First-principles data

At the r2SCAN meta-GGA level, Ag5Se (space group Cmmm, orthorhombic) shows an avg. Bader charge (Ag) of 0.12 e and an avg. Bader charge (Se) of -0.58 e. According to DFT (PBEsol), anatase-type ZrO2 (space group I41/amd, tetragonal) has a lowest zone-centre optic mode frequency (negative when imaginary) of 123.1 1/cm, an average electronic part of the relative permittivity of 4.476, a mean long-wavelength refractive index of 2.116 and a linear birefringence (e-ray index minus o-ray index) of -0.048. Experimentally, ZrO2 (phase not stated) has a refractive index of 2.1 (at 633 nm) and a size of the birefringence of 0.07. Experimentally, ZrO2 (tetragonal, P42/nmc) has an electronic permittivity of 4.9 (average over directions). At the r2SCAN meta-GGA level, Ti3Pd2Pt (space group P4/mmm, tetragonal) shows a second-order elastic constant C11 of 314 GPa, a second-order elastic constant C12 of 71.2 GPa, a second-order elastic constant C13 of 139 GPa, a second-order elastic constant C33 of 285 GPa, a second-order elastic constant C44 of 88.4 GPa and a second-order elastic constant C66 of 34.3 GPa. At the r2SCAN meta-GGA level, SrCuZn(PO4)2 (space group P-1, triclinic) shows a density of 4.45 g/cm^3, an energy relative to competing phases of 14 meV atom⁻¹ and a cohesion energy of 5.15 eV/atom. At the r2SCAN meta-GGA level, Nb2PdSn (space group P21/m) shows a second-order elastic constant C11 of 226 GPa, a second-order elastic constant C12 of 128 GPa, a second-order elastic constant C13 of 101 GPa, a second-order elastic constant C22 of 197 GPa, a second-order elastic constant C23 of 95.5 GPa and a second-order elastic constant C33 of 239 GPa. According to r2SCAN+rVV10 with HSE06 band edges, La4Ti3O12(0001) on top of NdGaO3(110) (remark: 4f levels left out) has a valence band discontinuity ΔEv (positive if higher in La4Ti3O12) of 0.340 eV and a conduction band discontinuity ΔEc (positive if higher in La4Ti3O12) of -0.840 eV. According to HSE06 hybrid DFT, RbLiNd2Mo4O16 (space group C2/c) (remark: 4f levels left out) has a theoretical smallest direct band-gap energy Eg,dir of 4.83 eV. At the r2SCAN+rVV10 shifted to the HSE06 gap level, Cs2SnI2Cl4 (space group I4/mmm, tetragonal) shows a theoretical absorption onset energy minus bandgap of 0.37 eV, an optical absorption edge at 10 μm⁻¹ (direct transitions only) of 3.44 eV, an α at 589 nm (direct transitions only) of 0.00 per μm and an ideal PCE at 0.5 μm absorber thickness (direct transitions only) of 9.9 %. At the r2SCAN meta-GGA level, Au4In2SnSb (space group Fmmm, orthorhombic) shows a bulk modulus of 79 GPa. At the r2SCAN meta-GGA level, WMoFeB2 (space group Imm2, orthorhombic) shows a d(log moment)/d(log volume) of 3.31 and a bulk modulus of 299 GPa. At the r2SCAN meta-GGA level, La2Pt6SiB (space group I4mm, tetragonal) shows a width of the hyperbolic region of 0.00 eV and an interband ε2 averaged over 800–2500 nm of 28. According to r2SCAN meta-GGA, Mg3Cu2Ga9 (space group Immm, orthorhombic) has a reflectance at a wavelength of 450 nm of 75 %, a reflectance at a wavelength of 550 nm of 71 %, a reflectance at a wavelength of 633 nm of 69 % and a reflectance at a wavelength of 650 nm of 69 %.